| Compound | Space group | Method | Result |
|---|---|---|---|
| orthorhombic barium strontium gold silicide BaSrAuSi3 | #69 | r²SCAN | elastic constant C44 37.7 GPa; elastic constant C55 61.4 GPa; elastic constant C66 32.8 GPa |
| K2SrVB5O12 | P21 | r²SCAN | elastic constant C46 3.6 GPa |
| monoclinic barium lanthanum silver sulfide BaLaAgS3 | #12 | r²SCAN+rVV10 | elastic constant C44 39.3 GPa; elastic constant C55 22.2 GPa; elastic constant C66 24.7 GPa; elastic constant C15 1.1 GPa; elastic constant C25 -2.7 GPa; elastic constant C35 -4.0 GPa |
| triclinic C22H34Co2N2O20 | #2 | r²SCAN+rVV10 | elastic constant C11 25.6 GPa; elastic constant C12 19.6 GPa; elastic constant C13 23.1 GPa; elastic constant C22 82.7 GPa; elastic constant C23 27.0 GPa; elastic constant C33 96.1 GPa |
| triclinic C20H28N4NiO14 | #2 | r²SCAN+rVV10 | elastic constant C44 13.5 GPa; elastic constant C55 11.3 GPa; elastic constant C66 19.4 GPa; elastic constant C14 0.7 GPa; elastic constant C15 -0.4 GPa; elastic constant C16 7.9 GPa |
| monoclinic silver titanium sulfide AgTi6S12 | #12 | r²SCAN | elastic constant C46 -17.3 GPa |
| monoclinic Ag2Ga2Te3Se | #5 | r²SCAN+rVV10 | elastic constant C11 72.4 GPa; elastic constant C12 44.1 GPa; elastic constant C13 35.9 GPa; elastic constant C22 69.3 GPa; elastic constant C23 44.7 GPa; elastic constant C33 72.8 GPa |
| La2Pd9Au | P4/mmm | r²SCAN | elastic constant C11 167 GPa; elastic constant C12 107 GPa; elastic constant C13 113 GPa; elastic constant C33 172 GPa; elastic constant C44 51.9 GPa; elastic constant C66 44.5 GPa |
| triclinic Ba-In compound BaIn4 | #2 | r²SCAN | elastic constant C44 25.2 GPa; elastic constant C55 25.7 GPa; elastic constant C14 1.9 GPa; elastic constant C15 -0.2 GPa; elastic constant C24 1.8 GPa |
| orthorhombic Mg-Zr-Zn-Sn compound MgZrZnSn | #47 | r²SCAN | elastic constant C44 58.6 GPa; elastic constant C55 60.1 GPa; elastic constant C66 66.4 GPa |
| monoclinic TlErP2Se6 | #4 | r²SCAN+rVV10 and r²SCAN | elastic constant C44 21.6 GPa; elastic constant C55 12.6 GPa; elastic constant C66 19.8 GPa; elastic constant C15 0.3 GPa; elastic constant C25 2.5 GPa; elastic constant C35 3.6 GPa |
| CaAl4S7 | Pmn21 | r²SCAN | elastic constant C11 51.6 GPa; elastic constant C12 12.7 GPa; elastic constant C13 6.4 GPa; elastic constant C22 57.9 GPa; elastic constant C23 -0.1 GPa; elastic constant C33 51.0 GPa |
| monoclinic magnesium silicide Mg3Si2 | #15 | r²SCAN | elastic constant C11 56.1 GPa; elastic constant C12 28.5 GPa; elastic constant C13 56.9 GPa; elastic constant C22 121 GPa; elastic constant C23 43.7 GPa; elastic constant C33 126 GPa |
| hexagonal barium aluminum silicide Ba5Al5Si | #187 | r²SCAN | elastic constant C11 56.8 GPa; elastic constant C12 15.7 GPa; elastic constant C13 22.4 GPa; elastic constant C33 61.9 GPa; elastic constant C44 17.6 GPa |
| orthorhombic barium zirconium oxide Ba2ZrO3 | #71 | r²SCAN | elastic constant C44 44.3 GPa; elastic constant C55 30.9 GPa; elastic constant C66 49.6 GPa |
| orthorhombic magnesium cadmium sulfide MgCd2S3 | #44 | r²SCAN | elastic constant C44 27.3 GPa; elastic constant C55 27.4 GPa; elastic constant C66 10.1 GPa |
| triclinic C15H9BrCl2O | #2 | r²SCAN+rVV10 | elastic constant C45 1.4 GPa; elastic constant C46 -1.0 GPa; elastic constant C56 -1.8 GPa |
| YRu4B4 | P42/n | r²SCAN | elastic constant C11 306 GPa; elastic constant C12 215 GPa; elastic constant C13 188 GPa; elastic constant C33 427 GPa; elastic constant C44 111 GPa; elastic constant C66 100 GPa |
| trigonal W3MoSe4S4 | #156 | r²SCAN+rVV10 | elastic constant C11 224 GPa; elastic constant C12 50.2 GPa; elastic constant C13 10.7 GPa; elastic constant C33 49.5 GPa; elastic constant C44 16.1 GPa; elastic constant C14 0.0 GPa |
| NbNiSe3 | P21/m | r²SCAN+rVV10 | elastic constant C46 1.2 GPa |
| orthorhombic europium indium phosphide Eu3InP3 | #62 | r²SCAN+rVV10 | elastic constant C11 71.0 GPa; elastic constant C12 39.5 GPa; elastic constant C13 34.2 GPa; elastic constant C22 104 GPa; elastic constant C23 34.1 GPa; elastic constant C33 66.8 GPa |
| orthorhombic Ba3In2TeO9 | #71 | r²SCAN | elastic constant C11 239 GPa; elastic constant C12 84.8 GPa; elastic constant C13 80.2 GPa; elastic constant C22 229 GPa; elastic constant C23 83.9 GPa; elastic constant C33 239 GPa |
| monoclinic Cs2SnSeS2 | #12 | r²SCAN+rVV10 | elastic constant C44 3.2 GPa; elastic constant C55 11.1 GPa; elastic constant C66 2.5 GPa; elastic constant C15 6.2 GPa; elastic constant C25 0.0 GPa; elastic constant C35 -3.4 GPa |
| triclinic C6H8Na2O11S2 | #2 | r²SCAN+rVV10 | elastic constant C45 5.1 GPa; elastic constant C46 0.6 GPa; elastic constant C56 -0.8 GPa |